Simulation summary

| Formula | Symmetry | observed | Theory | Result |
|---|---|---|---|---|
| C8H4Cl2N2S2 | P-1 | - | r2SCAN+rVV10 | E_above_hull 368 meV per atom; E$_{coh}$ 4.87 eV/atom; density ρ 1.79 g/cc |
| C$_{10}$H$_{20}$CdN$_{10}$O$_{10}$ | #2 | - | r2SCAN+rVV10 | E_above_hull 149 meV per atom; E$_{coh}$ 4.50 eV/atom; density ρ 1.97 g/cc |
| strontium rhodium phosphide (SrRh$_{2}$P$_{2}$) | #154 | - | DFT (r2SCAN) | E_above_hull 0.0 meV per atom; E$_{coh}$ 4.99 eV/atom; density ρ 6.39 g/cc |
| potassium yttrium copper sulfide (K$_{2}$Y$_{4}$Cu$_{4}$S$_{9}$) | #12 | - | DFT (r2SCAN) | E_above_hull 4 meV per atom; E$_{coh}$ 4.83 eV/atom; density ρ 4.02 g/cc |
| potassium cerium scandium telluride (K$_{2}$CeScTe$_{4}$) | #10 | - | r2SCAN+rVV10 | E_above_hull 23 meV per atom; E$_{coh}$ 4.11 eV/atom; density ρ 4.60 g/cc; energy of formation including the spin-orbit interaction -1.545 eV/atom |
| Cs2U3(HPO3)4(PO4)2 | C2/m | - | r2SCAN+U | E_above_hull 0.0 meV per atom; density ρ 4.48 g/cc |
| CdTaSbO$_{6}$ | #163 | - | DFT (r2SCAN) | E_above_hull 58 meV per atom; E$_{coh}$ 5.27 eV/atom; density ρ 7.33 g/cc; energy of formation including the spin-orbit interaction -2.082 eV/atom |
| cesium silver plutonium selenide (Cs$_{2}$Ag$_{2}$PuSe$_{4}$) | #12 | - | r2SCAN+rVV10 | E_above_hull 0.0 meV per atom; E$_{coh}$ 3.68 eV/atom; density ρ 6.52 g/cc; energy of formation including the spin-orbit interaction -1.193 eV/atom |
| lanthanum manganese oxide (La$_{2}$MnO$_{5}$) | #14 | - | r2SCAN+U | E_above_hull 0.0 meV per atom; density ρ 6.82 g/cc |
| CsCl-type barium monosulfide | - | BaS (Fm-3m): cohesive energy 226 kcal/mol, or 4.9 eV per atom (298 K), density 4.36 g/cm³ | r2SCAN+rVV10 | E_above_hull 158 meV per atom; E$_{coh}$ 4.94 eV/atom; density ρ 5.08 g/cc |
| InCuBaSe3 | No. 63 | - | r2SCAN+rVV10 | E_above_hull 48 meV per atom; E$_{coh}$ 3.98 eV/atom; density ρ 6.23 g/cc |
| RuAsP | #10 | RuAsP (loellingite, Pnnm): density 7.41 g/cm³ (298 K) | DFT (r2SCAN) | E_above_hull 40 meV per atom; E$_{coh}$ 4.71 eV/atom; density ρ 7.29 g/cc |